DFT results

Formula & Symmetry & Theory & Result \\
\hline
MnNbO$_{6}$Sr$_{2}$ & #87 & r²SCAN with spin–orbit coupling & MAE per unit volume 1.06 MJ/m³; E$_{MAE}$ 0.82 meV per magnetic atom \\
BFeMn & #63 & r²SCAN with spin–orbit coupling & MAE per unit volume 0.33 MJ/m³; E$_{MAE}$ 0.029 meV per magnetic atom; μ₀H_K 0.44 T; dimensionless magnetic hardness (κ) 0.34; theoretical maximum energy product 511 kJ/m³; total spin magnetisation (μ₀M_spin) 1.90 T \\
BiFeO$_{4}$ & #65 & r²SCAN with spin–orbit coupling & MAE per unit volume 0.44 MJ/m³; E$_{MAE}$ 0.20 meV per magnetic atom \\
MnTeSe4 & C2/m & r²SCAN with spin–orbit coupling & MAE per unit volume 0.56 MJ/m³; E$_{MAE}$ 0.52 meV per magnetic atom; μ₀H_K 5.9 T; dimensionless magnetic hardness (κ) 3.51; theoretical maximum energy product 11 kJ/m³; total spin magnetisation (μ₀M_spin) 0.24 T \\
Fe$_{4}$Ti$_{3}$Zn & #123 & r²SCAN with spin–orbit coupling & MAE per unit volume 0.55 MJ/m³; E$_{MAE}$ 0.092 meV per magnetic atom; μ₀H_K 2.9 T; dimensionless magnetic hardness (κ) 1.72; theoretical maximum energy product 47 kJ/m³; total spin magnetisation (μ₀M_spin) 0.48 T \\
LaMn2PN & Cmcm & r²SCAN with spin–orbit coupling & MAE per unit volume 0.28 MJ/m³; E$_{MAE}$ 0.067 meV per magnetic atom \\
Ni$_{2}$S$_{3}$V & #11 & r²SCAN with spin–orbit coupling & MAE per unit volume 0.21 MJ/m³; E$_{MAE}$ 0.042 meV per magnetic atom \\
Co$_{2}$IrNi$_{2}$ & #12 & r²SCAN with spin–orbit coupling & MAE per unit volume 9.53 MJ/m³; E$_{MAE}$ 0.86 meV per magnetic atom; μ₀H_K 19 T; dimensionless magnetic hardness (κ) 2.74; theoretical maximum energy product 317 kJ/m³; total spin magnetisation (μ₀M_spin) 1.26 T \\
F$_{8}$Li$_{2}$RbSn & #2 & r²SCAN with spin–orbit coupling & MAE per unit volume 0.014 MJ/m³; E$_{MAE}$ 0.0078 meV per magnetic atom; total spin magnetisation (μ₀M_spin) 0.07 T \\
Se$_{8}$SnTi$_{4}$ & #166 & r²SCAN with spin–orbit coupling & MAE per unit volume -0.065 MJ/m³; E$_{MAE}$ -0.032 meV per magnetic atom; total spin magnetisation (μ₀M_spin) 0.07 T \\
Au$_{2}$MnZn$_{8}$ & #71 & r²SCAN with spin–orbit coupling & MAE per unit volume 0.51 MJ/m³; E$_{MAE}$ 0.53 meV per magnetic atom; μ₀H_K 5.6 T; dimensionless magnetic hardness (κ) 3.48; theoretical maximum energy product 11 kJ/m³; total spin magnetisation (μ₀M_spin) 0.23 T \\
InMgO$_{4}$V & #12 & r²SCAN with spin–orbit coupling & MAE per unit volume 0.086 MJ/m³ \\
IrRhTaV & #119 & r²SCAN with spin–orbit coupling & MAE per unit volume 0.87 MJ/m³; E$_{MAE}$ 0.32 meV per magnetic atom \\
MnPtSb$_{2}$Ti$_{2}$ & #160 & r²SCAN with spin–orbit coupling & MAE per unit volume 0.57 MJ/m³; E$_{MAE}$ 0.41 meV per magnetic atom; total spin magnetisation (μ₀M_spin) 0.10 T \\
CdCl$_{6}$RbV & #5 & r²SCAN with spin–orbit coupling & MAE per unit volume 0.0008 MJ/m³; E$_{MAE}$ 0.0013 meV per magnetic atom \\
As$_{2}$HfMn & #187 & r²SCAN with spin–orbit coupling & MAE per unit volume -0.46 MJ/m³; E$_{MAE}$ -0.22 meV per magnetic atom \\